First-principles data

Fe4 Ta1 Zr5 (P4/mmm) by r2SCAN → ρλ figure of merit along the worst transport axis 59.4 ×10⁻¹⁶ Ω m²
Bi1 Hf2 In1 Pd2 (I-42d), mobile holes (h⁺) by HSE06 + spin-orbit coupling → maximum S²σ/τ at 300 K 14 ×10¹⁰ W/(m K² s), maximum S²σ/τ at 600 K 36 ×10¹⁰ W/(m K² s), maximum S²σ/τ at 900 K 55 ×10¹⁰ W/(m K² s)
Ba2 Ce3 O8 (C2/m) by r2SCAN → electron effective mass for density of states calculations 28 m_e, effective density of states for electrons at T = 300 K 3.8e+21 cm⁻³, energy difference between the first and second conduction bands 0.03 eV, hole effective mass 6.9 m_e, density of states effective mass of holes 11 m_e, effective valence band density of states (300 K) 9.3e+20 cm⁻³
orthorhombic disilicon dinitride oxide (010)/cubic silicon (111) stack by r²SCAN+rVV10 → closest atomic contact across the interface 1.77 Å
Pd2 Rh1 Sb1 (P4/mmm) by r2SCAN → lightness in the CIE L*a*b* color space 82, CIELAB a* (+ red, − green) 0.00, CIELAB b* -2, chroma C* 2
Se3 Y2 (C2/c) by r²SCAN+rVV10 → calculated E_g 1.64 eV
La3Ga6Si5Ge (R3) by HSE06 → calculated E_g 0.00 eV
F4 La1 O4 Y3 (I4mm) by SevenNet-l3i5+D3(BJ) (machine-learned potential) (remark: doubtful: the cell and its end members may not have kept one structure) → E_mix (ref. YOF and LaOF, both P4/nmm) 14.18 meV atom⁻¹
Eu1 H1 I1 O1 (C2/m) by r2SCAN → magnitude of the Eu spin magnetic moment with spin-orbit coupling 6.71 μ_B, total spin magnetic moment with spin-orbit coupling 6.98 μB per formula unit
beta-Si3N4, C-P pair (C(Si)–P(Si)) by HSE06 (remark: C_Si–P_Si(-5) can rearrange into a lower defect; C_Si–P_Si(-5) has rearranged away from the named sites; the host may rearrange around C_Si–P_Si(-5); C_Si–P_Si(-5) may not be converged; some electrons of C_Si–P_Si(-5) may be the host's own) → M_tot (q = -5) 0 μ_B
Mg3 Pd2 Pt1 Sc3 (P-62m) by r2SCAN → unscreened free-carrier plasma energy ħω_p 3.43 eV, minimum unscreened ħω_p over polarizations 2.69 eV, lowest bulk plasmon energy 10.47 eV, LSPR quality factor −ε′/ε″ (λ = 633 nm) 0.58, total solar absorptance of an opaque surface 38 %, visible light transmittance of a 10 nm film 36 %
platinum ditelluride/palladium diselenide bilayer by r²SCAN+rVV10 with HSE06 band edges (remark: this method failed a lab check: barrier for holes) → VBO (PdSe2 − PtTe2) -1.323 eV